Computed values

## Si5As2 (space group Cmcm)
DFT (r2SCAN) results
theoretical density: 3.14 g/cc
energy relative to competing phases: 32 meV per atom
atomization energy per atom: 4.19 eV atom⁻¹

## C5H3Cl2HgI2P (space group C2/c)
r²SCAN+D3(BJ) results
theoretical density: 3.491 g/cc
mean nearest-neighbor separation: 1.604 Å
cell parameter a: 29.64 Å
cell parameter along the b axis: 4.286 Å
cell parameter along the c axis: 19.67 Å
conventional unit-cell parameter β: 109.5 °

## ZrAu2 (space group I4/mmm)
DFT (r2SCAN) results
remark: elastically unstable
theoretical density: 14.3 g/cc

## BaRhIrSi2 (space group I-4m2)
DFT (r2SCAN) results
theoretical density: 7.877 g/cc
mean nearest-neighbor separation: 2.583 Å
cell parameter a: 4.110 Å
cell parameter along the c axis: 12.20 Å
avg. NN distance at the Si site (4 neighbors): 2.363 Å

## InN (space group Pnma)
DFT (r2SCAN) results
theoretical density: 6.41 g/cc
energy relative to competing phases: 122 meV per atom
atomization energy per atom: 3.56 eV atom⁻¹
N(EF): 0.00 per eV per atom
measured: InN (P63mc): cohesive energy = 3.86 eV per atom (heats of formation); InN (wurtzite, P63mc): density = 6.81 g/cm³ (300 K)

## Ni3Fe5AlCr3O15N (space group Cm)
DFT (r2SCAN) results
theoretical density: 5.27 g/cc
energy relative to competing phases: 17 meV per atom
atomization energy per atom: 5.36 eV atom⁻¹

## Nb9Co4Ge (space group I4/mcm)
DFT (r2SCAN) results
theoretical density: 8.72 g/cc
energy relative to competing phases: 39 meV per atom
atomization energy per atom: 5.91 eV atom⁻¹
N(EF): 0.75 per eV per atom

## Sr6Te5Se (space group C2/m)
DFT (r2SCAN) results
theoretical density: 4.707 g/cc
mean nearest-neighbor separation: 3.264 Å
cell parameter a: 8.130 Å
cell parameter along the b axis: 14.08 Å
cell parameter along the c axis: 8.126 Å
conventional unit-cell parameter β: 109.5 °